{"formula": "Tl2YNpO6", "sg": "Fm-3m, No. 225", "xc": "r2SCAN", "avg. Bader vol. (Tl) [Å³]": 24.9, "avg. Bader vol. (Y) [Å³]": 12.5, "avg. Bader vol. (Np) [Å³]": 12.9, "avg. Bader vol. (O) [Å³]": 13.9}